Calculated properties

Q: What does r2SCAN meta-GGA give for Rh2In2Sn (P4/mbm)?
A: The calculated bandgap energy is 0.00 eV.

Task: estimate the HSE06 hybrid DFT result for K3GdBr3Cl3 (R3).
Answer: calculated bandgap energy 5.98 eV